Calculated properties

Q: What does r2SCAN+U give for TlAl7Cr7HfSb8O48 [C2] (remark: the magnetic order is undecided)?
A: The maximum local magnetic moment is 1.80 μ_B, the J_s is 0.22 T and the energy change from FM to the most stable non-FM ordering is 0.0 meV per magnetic atom.

Task: estimate the r2SCAN result for Sc2PdPt2Zn [Ibam].
Answer: L* (CIELAB colour) 81, color coordinate a* 0.00, b* value 5 and C* 5

Q: What does r2SCAN shifted to the HSE06 gap give for KAg2InF6 [P2_1/c]?
A: The n(0) is 1.55, the optical permittivity ε_opt is 2.40, the index of refraction n for 589 nm light is 1.56, the Δn (long-wavelength limit) is 0.010, the birefringence at a wavelength of 589 nm is 0.011 and the V_d is 52.

Task: estimate the HSE06 result for Si on Hf's site next to Sr on Hf's site in monoclinic HfO2 [P21/c] (remark: some electrons of Si_Hf–Sr_Hf(-4) may be the host's own).
Answer: (4−/2−) thermodynamic transition level above the valence band edge 5.46 eV and (4−/2−) thermodynamic transition level below the conduction band edge 0.23 eV

Task: estimate the r2SCAN+rVV10 result for ordered InTe0.5Se0.5 [P-6m2] (T = 600 K).
Answer: a-axis lattice thermal conductivity 3.3 W m-1 K-1, κ_L along b 3.3 W m-1 K-1 and c-axis lattice thermal conductivity 0.35 W m-1 K-1

Q: What does r2SCAN+rVV10 give for AlNSBr3 [P2_1/c]?
A: The mean atoms-in-molecules (AIM) charge on Al is 2.40 e, the mean atoms-in-molecules (AIM) charge on N is -1.56 e, the mean atoms-in-molecules (AIM) charge on S is 1.40 e and the mean atoms-in-molecules (AIM) charge on Br is -0.74 e.

Q: What does r2SCAN give for Ba2Zn4In3Ge [P-4m2]?
A: The partial DOS of Ba 5d states at E_F per eV and Ba atom is 0.57, the partial DOS of Zn 3d states at E_F per eV and Zn atom is 0.013, the partial DOS of In 5s states at E_F per eV and In atom is 0.064, the partial DOS of In 5p states at E_F per eV and In atom is 0.61, the partial DOS of Ge 4s states at E_F per eV and Ge atom is 0.062 and the partial DOS of Ge 4p states at E_F per eV and Ge atom is 0.55.

Q: What does r2SCAN give for Y5Au2In [I4/mcm]?
A: The J_s is 0.032 T and the spin polarisation P(E_F) is 1 %.

Q: What does r2SCAN give for MgCu2 [P6_3/mmc]?
A: The C_abs/V of a small sphere in water (400–700 nm) is 21 μm²/μm³ and the C_abs/V of a small sphere in water (700–1350 nm) is 1.3 μm²/μm³.

Task: estimate the Boltzmann equation in r2SCAN result for spinel ZnFe2O4 [Fd-3m] (temperature: 300) (remark: without scattering by spins).
Answer: mean κ_lat at T = 300 K obtained by solving the phonon Boltzmann equation with r2SCAN force constants 15.03 W m-1 K-1, κ_lat along the lowest-conductivity axis (T = 300 K, BTE, r²SCAN) 15.03 W m-1 K-1 and highest-to-lowest directional ratio of lattice thermal conductivity κ_l at 300 K obtained by solving the BTE with r2SCAN force constants 1.00
When ZnFe2O4 (Fd-3m) is measured, the thermal conductivity is 0.04 W/(cm K) (ceramic, 300 K, sintered at 1300 C, longitudinal heat flow).

Q: What does r2SCAN+rVV10 give for ScFe2CoC [P4/mmm]?
A: The enthalpy of formation is -0.05 eV atom⁻¹.

Q: What does r2SCAN0 give for BaLa2In2Se7 [Pbam]?
A: The computed minimum direct band gap is 2.57 eV.